DFT results

At the r2SCAN meta-GGA level, Pd4Sn3Ge (space group Pm) shows a stiffness coefficient c<sub>46</sub> of 3.2 GPa.

According to r2SCAN meta-GGA, Ta<sub>2</sub>W intermetallic (space group C2/m, No. 12) has a stiffness coefficient c<sub>44</sub> of 63.2 GPa, a stiffness coefficient c<sub>55</sub> of 74.0 GPa, a stiffness coefficient c<sub>66</sub> of 69.4 GPa, a stiffness coefficient c<sub>15</sub> of 4.8 GPa, a stiffness coefficient c<sub>25</sub> of 6.3 GPa and a stiffness coefficient c<sub>35</sub> of 0.0 GPa.